First-principles data

- K2TeI6 in R-3: HSE06+D3 cell volume (hexagonal axes) 1172 Å³, number of formula units Z 3
- Hf2PS in P-6m2: GGA-PBEsol cell volume 69.04 Å³, number of atoms in the cell 4